First-principles data

orthorhombic Cs6SF4 (Cmcm, #63); r2SCAN+rVV10; electron density of states mass 0.48 m_e; effective density of conduction states at 300 K 8.4e+18 per cm³; distance to the next conduction band 0.13 eV; hole mass 4.2 m_e; hole density of states mass 7.3 m_e; effective density of valence states at 300 K 5e+20 per cm³
tetragonal Ca2Rb2CsF7 (I4/mmm, #139); r²SCAN; mean electron mass 0.60 electron masses
tetragonal Be2GeSiN4 (I-4, #82), temperature: 300 K; r²SCAN; frequency below which heat is carried (50%) 117 cm-1; frequency below which heat is carried (90%) 351 cm-1
Sr2NdTaO6 (P21/c), Ta vacancy; r2SCAN with HSE06 band edges; unpaired electrons (charge -5) 0.00
libethenite-type Zn2PO5H; r2SCAN shifted to the HSE06 gap; refractive index at long wavelengths 1.65; electronic permittivity 2.72; refractive index at 589 nm 1.66; birefringence at long wavelengths 0.014; birefringence at 589 nm 0.015; Abbe number 68 [expt.: Zn2PO5H (tarbuttite, P-1): refractive index = 1.705 (at 589 nm, middle principal value)]
orthorhombic Ir3Mg (Imm2, #44), at 6 GPa; HISS+SOC; volume 13.8 Å³ per atom
Hf6ON (R-3); r²SCAN (remark: without scattering by electrons; metallic, and in good metals electrons carry most of the heat; the lattice part leaves out scattering by electrons, so may be too high); lattice thermal conductivity along a at 300 K by the Boltzmann equation in r2SCAN 13.11 W/(m K); lattice thermal conductivity along b at 300 K by the Boltzmann equation in r2SCAN 13.11 W/(m K); lattice thermal conductivity along c at 300 K by the Boltzmann equation in r2SCAN 15.31 W/(m K); mean lattice thermal conductivity with one isotope of each element at 300 K by the Boltzmann equation in r2SCAN 14.35 W/(m K); lattice thermal conductivity in its best direction at 300 K by the Boltzmann equation in r2SCAN 15.31 W/(m K)
monoclinic VSc2Te4 (Cm, #8); r2SCAN+rVV10; elastic constant (C44) 33.4 GPa; elastic constant (C55) 31.9 GPa; elastic constant (C66) 31.3 GPa; elastic constant (C15) -5.3 GPa; elastic constant (C25) 5.9 GPa; elastic constant (C35) 9.2 GPa
triclinic Ni8GeSi7 (P-1, #2); r²SCAN; resistivity times mean free path along worst axis 16.4 ×10⁻¹⁶ Ω m²
Pmmn Ag3Sn(100) on R-3m CaCN2(01-12); r2SCAN+rVV10; shortest distance across 2.44 Å; interface dipole 1.17 eV
rhombohedral Ga2Zn2Pd2Mg (R-3m, #166); r²SCAN; wavelength (dip in reflectance) 420 nm; reflectance (dip in reflectance) 58 %
rhombohedral Al2Mo3V3 (R32, #155); r²SCAN; Curie temperature 63 K; mean field temperature 73 K; Curie Weiss temperature 73 K; magnon bandwidth 164 meV
K2LiSbO4 (I-4); r²SCAN; mean Bader basin volume (K) 19.4 Å³; mean Bader basin volume (Li) 3.2 Å³; mean Bader basin volume (Sb) 13.0 Å³; mean Bader basin volume (O) 18.7 Å³
monoclinic SnCa3Si2O9 (P21/c, #14); r²SCAN; calculated least direct gap with spin-orbit coupling 4.43 eV
monoclinic CdCu2GeTe3Se (Cm, #8); r2SCAN+rVV10; elastic constant (C44) 31.5 GPa; elastic constant (C55) 31.3 GPa; elastic constant (C66) 14.6 GPa; elastic constant (C15) -0.8 GPa; elastic constant (C25) 0.6 GPa; elastic constant (C35) -0.3 GPa
rock-salt EuTe (Fm-3m, #225); revPBE+D3; spin moment of Eu 6.82 μB [expt.: ordered moment = 6.94 μB (NaCl type, for Eu, extrapolated to 0 K)]
trigonal GeSi3O8 (P3221, #154); r²SCAN; Frohlich mass (hole) 14 m_e; Frohlich mass (electron) 0.56 m_e
cubic Zn4TeSe3 (P-43m, #215), Se interstitial migration, path: the easiest; HSE06 on a learned potential's paths; migration barrier 0.75 eV
anatase TiO2 (I41/amd), at 300 K; r²SCAN; median speed (heat carriers along the worst direction) 2.8 km/s; median lifetime (heat carriers along the worst direction) 8.1 ps
trigonal MgGeTeO6 (P-31c, #163); r²SCAN; volume 10.8 Å³ per atom
Ta2Pd3Se8 (Pbam), Se vacancy, site 4h at 0.07 0.38 0.5; r2SCAN with HSE06 band edges (remark: further charges may be stable); zero phonon line (electron capture at charge +1) 0.90 eV; relaxation energy (electron capture at charge +1) 0.09 eV; emission peak if radiative (electron capture at charge +1) 0.81 eV; emission width at 300 K (electron capture at charge +1) 0.16 eV
Lu6WBi2 (P-62m), (10-10) surface; r²SCAN; work function 3.09 eV
D022 TaNi3 (I4/mmm), -1.2% biaxial strain in the (100) plane; PET-OMat-S (machine-learned potential); lowest optical phonon at the zone centre (negative if imaginary) 163.2 cm⁻¹
monoclinic K2H2P2O6·H2O (P21/c, #14); r2SCAN shifted to the HSE06 gap; refractive index at 589 nm (perpendicular to the bc plane) 1.54; refractive index at 589 nm (along b) 1.54; refractive index at 589 nm (along c) 1.56